{"compound": "tetragonal Ir₂LaO₂P₂Y", "space_group": "P4mm", "method": "r2SCAN meta-GGA", "reflectance at 450 nm [%]": 39, "reflectance at 550 nm [%]": 33, "reflectance at 633 nm [%]": 30, "reflectance at 650 nm [%]": 31}